{"formula": "Ti₆CoNi₂", "sg": "Amm2", "xc": "r2SCAN", "Fermi-level DOS projected onto Ti 3d orbitals (per eV per Ti atom)": 0.68, "Fermi-level DOS projected onto Co 3d orbitals (per eV per Co atom)": 0.35, "Fermi-level DOS projected onto Ni 3d orbitals (per eV per Ni atom)": 0.20}
{"formula": "Mg₃Pd₄Bi", "sg": "R3̄m", "xc": "r2SCAN", "Fermi-level DOS projected onto Pd 4d orbitals (per eV per Pd atom)": 0.16, "Fermi-level DOS projected onto Bi 6s orbitals (per eV per Bi atom)": 0.068, "Fermi-level DOS projected onto Bi 6p orbitals (per eV per Bi atom)": 0.40}